Computed values

We ran r²SCAN+rVV10 on K2Pa2UTe6 (C2/m) and found that its m(Pa) is 1.28 μB and its m(U) is 2.70 μB. We ran r²SCAN+U on CoPdO2 delafossite and found that its bulk modulus is 227 GPa. In the lab, CoPdO2 (R-3m) shows a bulk modulus of 224 GPa (delafossite, 3rd-order Birch-Murnaghan fit, high-pressure XRD).